r2SCAN+rVV10 gives KHgBr2Cl in P21/m an electron mass (at 5° from a) of 0.30 m_e, an electron mass (along b) of 0.55 m_e and an electron mass (at 5° from the normal to the ab plane) of 0.65 m_e.